Simulation summary

* tetragonal BaMnSb (P4/nmm): SevenNet-0 (machine-learned potential) (remark: not the ground state; without LO-TO splitting) highest optical phonon frequency at Γ 151 cm⁻¹
* CaSc2SiN4 (Cmcm): DFT (r2SCAN) (remark: has imaginary modes; without LO-TO splitting) highest optical phonon frequency at Γ 995 cm⁻¹
* La2Cu2Au (C2/m): DFT (r2SCAN) formation energy per atom -0.41 eV/atom
* LaYO3 (100) on CuInSe2 (110): r²SCAN+rVV10 W_sep 1.14 J/m^2, minimum atom–atom distance between film and substrate 1.96 Å, interface dipole Δ -0.906 eV
* trigonal RbLiPbF6 (P-31c): DFT (r2SCAN) energy above the convex hull 26 meV atom⁻¹, E_coh 3.77 eV/atom, theoretical density 4.34 g/cm3, heat of formation with spin-orbit effects included -2.579 eV/atom
* tetragonal LaGa2Bi (P4/mmm): r²SCAN+rVV10 density of states at the Fermi energy including spin-orbit interaction 0.29 per eV per atom
* monoclinic Ba2SiSe4 (P2_1/m), vanadium-on-silicon substitution: r²SCAN+rVV10 with HSE06 band edges PL FWHM (300 K, hole capture, initial charge -1) 0.38 eV
* monoclinic MgV2O6 (C2/c): DFT (r2SCAN) conduction-band density-of-states effective mass 11 m_0, CB effective density of states at room temperature 9.5e+20 cm^-3, energy distance from the lowest conduction band to the next 0.00 eV, hole effective mass 2.9 m_0, DOS effective mass m*_DOS (holes) 4.3 m_0, effective density of states at the valence band edge at room temperature 2.3e+20 cm^-3
* monoclinic CuGeO3 (P2_1/c): DFT (r2SCAN) average QTAIM charge of Cu 1.23 e, average QTAIM charge of Ge 2.50 e, average QTAIM charge of O -1.25 e
* orthorhombic Sr6IrPt (Amm2): r²SCAN+rVV10 density of states at the Fermi energy including spin-orbit interaction 0.63 per eV per atom
* monoclinic ZnTi(BO3)2 (P2_1/c), cobalt-on-zinc substitution, growth conditions most conducive to defect formation: r²SCAN with HSE06 band edges (remark: further charges may be stable; Its formation energy is below zero at every Fermi level, so either the crystal takes up this defect in bulk, or a competing phase that would limit it isn't listed) ΔEf(q = +2) with the Fermi energy at the VBM -2.90 eV, ΔEf(q = +1) with the Fermi energy at the VBM -1.97 eV
* Ag (Fm-3m): DFT (r2SCAN) shear modulus of elasticity 29.2 GPa, E 80.1 GPa, Poisson's ratio 0.37, theoretical density 10.4 g/cm3, incompressibility K 103 GPa, universal anisotropy 1.5 [experiment: shear modulus 28 GPa (fcc), Young's modulus 75.8 GPa (298 K), Poisson's ratio 0.367 (isotropic), density 10.5 g/cm³ (cubic close-packed), bulk modulus 103.6 GPa]
* triclinic C12H10ClF3O3 (P-1): r²SCAN+rVV10 Cl 3p PDOS per atom integrated over occupied states 5.0, Cl 3p-band center vs. VBM (occupied states) -3.55 eV, F 2p PDOS per atom integrated over occupied states 5.1, F 2p-band center vs. VBM (occupied states) -6.38 eV
* Hf4SnC2Bi (P-6m2): DFT (r2SCAN) Drude plasma frequency 5.43 eV, rms electron group velocity at EF 7.35 ×10⁵ m/s, ρλ 12.5 ×10⁻¹⁶ Ω m², ωp,min 2.47 eV, largest intraband plasma frequency 6.42 eV, product of resistivity and electron mean free path along the most favourable axis 9.01 ×10⁻¹⁶ Ω m²
* Nb (110)/Al2O3 (11−20) (corundum structure): r²SCAN+rVV10 with HSE06 band edges ΦBn 3.01 eV
* Y2Pd4GaGe3 (P-4m2): DFT (r2SCAN) Ga 4p PDOS per atom integrated over occupied states 2.2, band center ε_4p − EF of occupied Ga states -3.38 eV, Ge 4s PDOS per atom integrated over occupied states 1.4, band center ε_4s − EF of occupied Ge states -9.22 eV, Ge 4p PDOS per atom integrated over occupied states 2.9, band center ε_4p − EF of occupied Ge states -3.42 eV
* tetragonal MnCoAl5 (P4/mmm): r²SCAN+SOC magneto-crystalline anisotropy energy density K_MCA -0.13 MJ/m³, magnetocrystalline anisotropy (MCA) -0.084 meV per magnetic atom, spin magnetization 0.39 T
* BaGa4Se7 (Pmn21): r²SCAN+rVV10 bulk modulus B0 34 GPa
* MgNi2In2 (Pmmn): DFT (r2SCAN) bulk resistivity times mean free path along the axis where the product is largest 13.3 ×10⁻¹⁶ Ω m²
* P63/mmc Zr(0001) on P63/mmc AgCoO2(0001): r²SCAN+rVV10 with HSE06 band edges (remark: this method failed a lab check: a barrier's change between two metals on one substrate) ΦBn 1.49 eV, ΦBp 1.31 eV
* tetragonal Sr4SbAsO (I4mm), carbon-on-arsenic substitution: r²SCAN+rVV10 with HSE06 band edges ε(+/2+) − Ev 0.02 eV, Ec − ε(+/2+) 1.72 eV, ε(0/+) − Ev 0.42 eV, Ec − ε(0/+) 1.32 eV, ε(-/0) − Ev 0.94 eV, Ec − ε(-/0) 0.80 eV
* NiPdSi (P-62m): DFT (r2SCAN) reflectance at a wavelength of 450 nm 51 %, reflectance at a wavelength of 550 nm 47 %, reflectance at a wavelength of 633 nm 55 %, reflectance at a wavelength of 650 nm 57 %
* tetragonal Y3ScIn4(110) surface (P4/mmm), d_slab = 5.1 Å: DFT (PBEsol) γ_surf 1.05 J/m^2
* cubic Fe2ZrGe (Fm-3m): DFT (r2SCAN) site-averaged Fe spin moment (incl. induced contributions) 1.55 μB
* tetragonal Ba2Pt4Ge3Sb (P-4m2): DFT (r2SCAN) CIE 1976 lightness 80, CIELAB a* -4, b* coordinate in CIELAB colour space 14, chroma (C*ab) 15
* cubic SrMoS3 (Pm-3m): PET-MAD-S 1.6 (machine-learned potential) bulk modulus B0 87 GPa
* Zr3Re3Si2B (P-62m): DFT (r2SCAN) formation energy per atom -0.73 eV/atom
* tetragonal ScNi2RhB (P4/mmm): DFT (r2SCAN) average imaginary part of the interband relative permittivity (800–2500 nm) 22
* tetragonal GeS2 (I-42d): DFT (r2SCAN) bandgap pressure coefficient αP -109 meV/GPa, calculated ∂Eg/∂(ln V) 2.40 eV, calculated derivative of the smallest direct gap with respect to ln V 0.03 eV, incompressibility K 22.0 GPa [experiment: GeS2 (amorphous): bulk modulus 13.5 GPa]
* trigonal AgSbTeO6 (P-31c): DFT (r2SCAN) mean energy of the longitudinal polar phonons 48 meV
* cubic Sc6TiS8 (Fm-3m): DFT (r2SCAN) Drude plasma frequency 2.63 eV, rms electron group velocity at EF 3.56 ×10⁵ m/s, ρλ 29.3 ×10⁻¹⁶ Ω m²
* tetragonal Hf2ZrNi4Sb4 (I-42m), at T = 600 K: DFT (r2SCAN) lattice thermal conductivity along the a axis 4.2 W m-1 K-1, b-direction phonon thermal conductivity kph 4.2 W m-1 K-1, phonon thermal conductivity parallel to c 3.9 W m-1 K-1